Simulation summary

| Compound | expt. | Functional | Remark | Result |
|---|---|---|---|---|
| Nb(110) on RuSi(110) | - | r2SCAN+rVV10 with HSE06 band edges | this method failed a lab check: a barrier's change between two metals on one substrate | n-type barrier height 0.42 eV; p-type barrier height 0.28 eV |
| Au(110)–MoSSe monolayer (Se side down) interface | - | r2SCAN+rVV10 with HSE06 band edges | this method failed a lab check: a barrier's change between two contacts, against spectra | n-type barrier height 0.74 eV; p-type barrier height 1.208 eV |
| Pt(111)/baryte-type BaSO4(001) | - | r2SCAN+rVV10 with HSE06 band edges | - | n-type barrier height 4.84 eV |
| amorphous Al0.8Zr0.2O1.6 on 4H-SiC | - | r2SCAN with hybrid band edges | a learned potential made the glass; this method failed a lab check: barrier for electrons | conduction band offset (barrier for electrons) 1.23 eV |
| Ti3C2Cl2–HfSe2 monolayer interface | - | r2SCAN+rVV10 with HSE06 band edges | this method failed a lab check: a barrier's change between two contacts, against spectra | n-type barrier height 0.236 eV; p-type barrier height 0.90 eV |
| Pt(111) on rhombohedral Ga2O3(01-12), lattice match 2 | Pt on Ga2O3 (β): Schottky barrier for electrons = 1.04 eV (single crystal, (-201) face, 298 K, Pt/Au contact on bulk substrate, ideality factor 1.28, current-voltage) | r2SCAN+rVV10 with HSE06 band edges | this method failed a lab check: a barrier's change between two metals on one substrate | n-type barrier height 1.66 eV; p-type barrier height 2.97 eV |
| Na(111) on InGa3N4(010) [wurtzite (11-20)] | - | r2SCAN+rVV10 with HSE06 band edges | this method failed a lab check: a barrier's change between two metals on one substrate | n-type barrier height 0.174 eV; p-type barrier height 2.01 eV |
| Pnnm PtGe2(110) on R-3m B6P(10-11) | - | r2SCAN+rVV10 with HSE06 band edges | this method failed a lab check: a barrier's change between two metals on one substrate | n-type barrier height 1.84 eV; p-type barrier height 1.37 eV |
| Si/a-PrO0.91N0.39 interface | - | r2SCAN with hybrid band edges | a learned potential made the glass; this method failed its lab check; 4f levels left out | conduction band offset (barrier for electrons) 0.699 eV; valence band offset (barrier for holes) 1.082 eV |
| Tb on top of In2AsP(110) | - | r2SCAN with HSE06 band edges | this method failed a lab check: a barrier's change between two contacts on one III–V crystal; this method failed a lab check: a barrier's change between two nitrides or other such compounds on Si or Ge; 4f levels left out | n-type barrier height -0.14 eV; p-type barrier height 0.89 eV |
| Rh2Si on top of N-terminated diamond(001) | - | r2SCAN with HSE06 band edges | this method failed its lab check | n-type barrier height 3.26 eV; p-type barrier height 2.04 eV |
| VPd2 on InP(110) | - | r2SCAN with HSE06 band edges | this method failed its lab check | n-type barrier height 0.30 eV; p-type barrier height 1.03 eV |
| Mg2Cu on H-terminated diamond(001) | - | r2SCAN with HSE06 band edges | this method failed its lab check | n-type barrier height 4.71 eV; p-type barrier height 0.59 eV |
| 4H-SiC/a-BaO interface | - | r2SCAN with hybrid band edges | a learned potential made the glass; this method failed a lab check: barrier for electrons | conduction band offset (barrier for electrons) -0.104 eV |
| Pt(110) on Ag2MoO4(110) | - | r2SCAN+rVV10 with HSE06 band edges | this method failed a lab check: a barrier's change between two metals on one substrate | n-type barrier height 1.97 eV; p-type barrier height 1.53 eV |
| TiN on top of 6H-SiC(0001) | - | r2SCAN with HSE06 band edges | this method failed its lab check | n-type barrier height 1.45 eV; p-type barrier height 1.46 eV |